Computed values

Calculations on hexagonal Ag3BaSb2 (P6/mmm) with r²SCAN yield a cell volume V (6 atoms) of 157.5 Å³.
Calculations on ZnFe2O4 (Fd-3m) with GGA-PBEsol yield a cell volume V (56 atoms) of 524.7 Å³.
With r²SCAN, we obtain for tetragonal Al2TaTi (I4/mmm) a cell volume V (Z = 2) of 129.7 Å³.
With PET-OMat-S (machine-learned potential), we obtain for trigonal Mn2SSe (P3m1) (remark: not the ground state) a cell volume V of 97.14 Å³, a number of formula units Z of 1 and a volume per atom of 24.28 Å³.
With AM05, we obtain for cubic AlCr (Pm-3m) (remark: not the ground state) a cell volume V of 27.10 Å³ and a number of formula units Z of 1.
Calculations on hexagonal GaBNSb (P-6m2) with PBE+D3(BJ) yield a cell volume V of 78.75 Å³ and a number of atoms in the cell of 4.
Calculations on tetragonal SnAg2Ni2Sb (P4mm) with r²SCAN yield a cell volume V of 102.0 Å³, a number of atoms in the cell of 6 and a volume per atom of 17.01 Å³.
Calculations on orthorhombic BiSbSeTe2 (Imm2) with GGA-PBE yield a cell volume V of 636.3 Å³, a number of formula units Z of 4 and a volume per atom of 31.81 Å³.
With r²SCAN, we obtain for triclinic Au2Bi2YEuCeCaO12 (P1) a cell volume V (Z = 1) of 288.6 Å³.
Calculations on rhombohedral Ga7P4Sb3 (R3m) with r²SCAN yield a cell volume V (hexagonal axes, 42 atoms) of 999.1 Å³ and a volume per atom of 23.79 Å³.
With r²SCAN, we obtain for trigonal Pt2Co4Ba (P-3) a cell volume V (Z = 4) of 491.1 Å³.
Calculations on tetragonal In3AlZn2Zr6 (I4mm) with HSE yield a cell volume V of 486.9 Å³, a number of formula units Z of 2 and a volume per atom of 20.29 Å³.
With PBEsol+U, we obtain for tetragonal TiZrSe4 (P-4m2) a cell volume V of 133.5 Å³ and a number of atoms in the cell of 6.
Calculations on Al2GeSi (Cm) with DFT-LDA yield a cell volume V (8 atoms) of 136.2 Å³.
With GGA-PBEsol, we obtain for monoclinic TiS2 (titanium disulfide) (C2/m) a cell volume V of 510.9 Å³ and a number of atoms in the cell of 24.
Calculations on orthorhombic KAsS3 (Immm) with DFT-LDA yield a cell volume V (20 atoms) of 475.9 Å³.